First-principles data

C3H16F7N (P6_3, no. 173); r²SCAN+rVV10; calculated min. direct gap 8.14 eV
SbOF3 (Immm); HSE06; calculated min. direct gap 4.21 eV; calculated fundamental gap including spin–orbit effects 3.76 eV; calculated SOC-corrected minimum direct gap 4.22 eV
CrAsTe (P213); r2SCAN; calculated min. direct gap 1.14 eV; calculated fundamental gap including spin–orbit effects 0.75 eV
Cs2In2Te6O16 (P-1, no. 2), on the r2SCAN structure; HISS; calculated min. direct gap 4.98 eV